formula & symmetry & system & functional & remark & result \\
\hline
Sc$_3$RhPd$_2$Sn$_3$ & P$\bar{6}$2m, hexagonal & - & DFT (r2SCAN) & - & scandium 3d occupation number per atom 1.8; E$_F$-referenced center of mass of the occupied Sc 3d partial DOS -2.20 eV; rhodium 4d occupation number per atom 8.5; E$_F$-referenced center of mass of the occupied Rh 4d partial DOS -2.82 eV; palladium 4d occupation number per atom 9.3; E$_F$-referenced center of mass of the occupied Pd 4d partial DOS -3.65 eV \\
ScNiCuSi$_2$ & I$\bar{4}$m2, tetragonal & (0 0 1) facet, terminated by half a layer of Sc over Si & DFT (r2SCAN) & - & isotropic surface stress f (tensile positive) 0.3 N/m \\
Au$_3$GaSn & P2$_1$/m, monoclinic & - & DFT (r2SCAN) & - & average volume per atom 20.3 Å³/atom \\
BaMgTe$_2$O$_7$ & Ama2, orthorhombic & (0 1 0) facet & HSE06, as a correction to r2SCAN+rVV10 & - & surface ionisation potential at the HSE06 level 6.05 eV; HSE06 electron affinity of the most stable surface 1.95 eV \\
MoReS$_4$ & P2$_1$/m, monoclinic & at a pressure of 4 GPa & r2SCAN+D3(BJ) & - & N(E) within ~0.4 eV of E$_F$ 0.269 states/eV per atom \\
marcasite-type OsSb$_2$ & - & T/K = 600 & DFT (r2SCAN) & - & Λ$_{median}$ of heat-carrying phonons 31 nm; median v$_g$ (heat carriers) 2.3 km s⁻¹; median heat-carrier lifetime 14 ps \\
Li$_4$WO$_5$ & I4, tetragonal & - & hybrid DFT (HSE06) & - & arithmetic mean of the Voigt and Reuss shear moduli 52.41 GPa; Young's modulus (Voigt–Reuss–Hill average) 123.5 GPa; C$_{11}$ 92.05 GPa; C$_{12}$ 26.93 GPa; C$_{13}$ 61.44 GPa; C$_{33}$ 134.9 GPa \\
monoclinic HfO2 & P21/c & Zr on Hf's site next to interstitial Li & DFT (r2SCAN) & some electrons of Zr_Hf–Li_i(-1) may be the host's own; some electrons of Li_i(-1) may be the host's own & pair binding energy (positive means attraction) for Zr$_{Hf}^{0}$ + Li$_{i}^{-}$ → (Zr$_{Hf}$-Li$_{i}$)$^{-}$ 0.33 eV \\
Ti$_6$SnSb$_2$ & P$\bar{6}$2m, hexagonal & - & WC & doubtful: the average over energy may be far from the value at the Fermi level itself, and can even change the other way & N(E) within ~0.2 eV of E$_F$ 0.708 states/eV per atom \\
CuMnRhO6 & C2/c & - & r2SCAN+U & - & d$_{NN}$(Mn–O) 1.87 Å; d$_{NN}$(Rh–O) 1.90 Å; d$_{NN}$(Cu–O) 1.96 Å \\
Mg$_8$Pt$_2$Bi$_3$ & Cmmm, orthorhombic & - & DFT (r2SCAN) & elastically unstable & C44 34.2 GPa; C55 -2.5 GPa; C66 13.6 GPa \\
TaMoPt6 & Pmm2 & - & DFT (r2SCAN) & metallic, and in good metals electrons carry most of the heat & Pugh ratio (K/G) 2.76; longitudinal wave speed c$_L$ 4.67 km s⁻¹; transverse speed of sound 2.31 km s⁻¹; Debye-averaged speed of sound 2.59 km s⁻¹; characteristic Debye temperature Θ 310 K; κ$_{min}$ 0.83 W/m·K \\